Calculated properties

Task: estimate the r2SCAN meta-GGA result for cubic perovskite SrRuO$_{3}$.
Answer: unit cell volume (5 atoms) 61.13 Å³

Task: estimate the r2SCAN+rVV10 result for Ca$_{2}$GeH$_{2}$ (I4/mmm).
Answer: conventional cell volume (Z = 2) 171.0 Å³

Task: estimate the r2SCAN+U result for KFe$_{2}$Mo$_{2}$O$_{10}$H$_{3}$ (C2/m).
Answer: cell volume V (36 atoms) 446.0 Å³

Q: What does DFT (PBE) give for K$_{4}$Ag$_{2}$NbVS$_{8}$ (F222)?
A: The unit cell volume (64 atoms) is 1802 Å³.

Q: What does r2SCAN meta-GGA give for SrMgZnGa2 (I-4m2)?
A: The unit cell volume (Z = 2) is 219.0 Å³ and the volume per atom is 21.90 Å³.

Q: What does SCAN+rVV10 give for Mg$_{4}$IrPtSi$_{2}$ (P-6m2)?
A: The unit cell volume (Z = 1) is 130.6 Å³ and the volume per atom is 16.33 Å³.

Q: What does HSE06 hybrid DFT give for BaZr$_{2}$As$_{2}$ (I4/mmm)?
A: The unit-cell volume (Z = 2) is 265.9 Å³.

Q: What does r2SCAN meta-GGA give for In$_{5}$As$_{3}$S$_{3}$ (Cm)?
A: The conventional cell volume is 617.8 Å³ and the number of formula units Z is 2.

Q: What does r2SCAN meta-GGA give for K2WO4 (C2/m)?
A: The unit-cell volume (28 atoms) is 514.1 Å³.

Q: What does DFT (PBEsol) give for SnS$_{2}$ (Pa-3)?
A: The unit cell volume (Z = 4) is 304.5 Å³ and the volume per atom is 25.37 Å³.

Task: estimate the r2SCAN meta-GGA result for Ti$_{9}$Mo$_{3}$Al$_{4}$ (P4/mmm).
Answer: cell volume (16 atoms) 258.4 Å³

Q: What does HSE06 hybrid DFT give for FeIr3 (P4/mmm)?
A: The volume of the conventional unit cell is 55.20 Å³, the number of atoms in the cell is 4 and the volume per atom is 13.80 Å³.

Task: estimate the r2SCAN meta-GGA result for ThPt15In2Sn2 (R-3m).
Answer: unit cell volume (hexagonal axes) 1005 Å³ and number of formula units Z 3

Q: What does r2SCAN+rVV10 give for C$_{16}$H$_{20}$S$_{2}$Si$_{2}$ (P2$_{1}$/c)?
A: The cell volume (Z = 2) is 844.8 Å³.

Q: What does r2SCAN+rVV10 give for WMoTe$_{4}$ (Amm2)?
A: The conventional cell volume is 317.4 Å³, the number of formula units Z is 2 and the volume per atom is 26.45 Å³.

Task: estimate the r2SCAN meta-GGA result for Ti$_{2}$NbTa$_{2}$C$_{5}$ (R3m).
Answer: conventional cell volume (hexagonal axes) 324.2 Å³ and number of formula units Z 3

Q: What does r2SCAN meta-GGA give for Pt$_{2}$MoO$_{7}$ (P-1)?
A: The volume of the unit cell is 220.2 Å³ and the number of atoms in the cell is 20.

Task: estimate the HSE06 hybrid DFT result for YWSbO6 (P212121).
Answer: conventional cell volume 506.5 Å³ and number of atoms in the cell 36

Q: What does r2SCAN meta-GGA give for Sc$_{3}$GaO (Pm-3m)?
A: The conventional cell volume is 81.55 Å³ and the number of atoms in the cell is 5.

Task: estimate the DFT (PBE) result for Pb$_{2}$SnS$_{4}$ (Ama2).
Answer: volume of the conventional unit cell (28 atoms) 773.3 Å³

Task: estimate the SCAN+rVV10 result for AlP (P4$_{2}$/mnm).
Answer: cell volume V 170.3 Å³ and number of formula units Z 4

Task: estimate the TM result for Sc$_{2}$SiSe (R-3m).
Answer: volume of the unit cell (hexagonal axes, Z = 3) 242.0 Å³

Task: estimate the r2SCAN meta-GGA result for Na$_{2}$LiAuSe$_{2}$ (Ibam).
Answer: unit-cell volume (24 atoms) 565.0 Å³

Q: What does GFN1-xTB (tight binding) give for Ga$_{5}$BP$_{6}$ (Cm)?
A: The unit cell volume (24 atoms) is 493.8 Å³.